Calculated properties

At the PBE+D3 level, cubic barium (Ba) [Im$\bar{3}$m] shows a unit-cell volume (2 atoms) of 119.3 Å³.
At the r²SCAN level, tetragonal Zr$_{2}$NiSi$_{4}$Te$_{2}$ [I4/mmm] shows a unit-cell volume of 357.3 Å³ and a number of formula units Z of 2.
At the GGA-PBE level, tetragonal praseodymium iron silicide (PrFe$_{2}$Si$_{2}$) [I4/mmm] shows a unit-cell volume (10 atoms) of 159.9 Å³.
At the GGA-PBEsol level, tetragonal silver tetrachloroaluminate (AgAlCl$_{4}$) [I$\bar{4}$] shows a unit-cell volume (12 atoms) of 333.3 Å³.